{"compound": "orthorhombic silicon diselenide", "system": "Pt_Si center, 1 of 12 replaced", "method": "SG4", "calculated widest gap near the Fermi level [eV]": 0.744, "calculated gap between filled and empty levels [eV]": 0.744, "lab value": "undoped SiSe2 (phase not stated): band gap 2.4 eV"}
{"compound": "Mg4Co8Si16O39(CN)F9", "space_group": "P1", "method": "r2SCAN+U+rVV10", "volume [Å³ per atom]": 14}
{"compound": "GaAl4Sb5", "space_group": "Imm2", "method": "r2SCAN meta-GGA", "energy of formation [eV per atom]": -0.3}
{"compound": "HfO2/Si (100) insulator-semiconductor interface", "method": "r2SCAN with dielectric-dependent hybrid r2SCAN band edges", "remark": "a learned potential made the glass; doubtful; this method failed its lab check", "photoemission threshold [eV]": 2.19}
{"compound": "Hf3S4", "space_group": "Cmmm", "method": "HSE06 hybrid DFT", "calculated band gap [eV]": 0.0}
{"compound": "CdZn3Se3Te", "space_group": "Pmm2", "system": "+2.4% uniaxial strain along [010], other dimensions held", "method": "GGA-PBEsol", "energy relative to the unstrained cell [meV/atom]": 4.128, "uniaxial stress, positive in tension [GPa]": 2.159}
{"compound": "amorphous Fe57B25Nb18", "method": "r2SCAN meta-GGA", "remark": "a learned potential made the glass", "density [g/cm³]": 7.51}
{"compound": "beta-gallium(III) oxide", "space_group": "C2/m", "system": "(Vac_O–H_i) defect complex", "method": "HSE06 hybrid DFT", "remark": "the atom fills the vacancy; at or just beyond a band edge in HSE06", "transition level above valence band (+1/-1) [eV]": 4.29, "transition level below conduction band (+1/-1) [eV]": -0.11}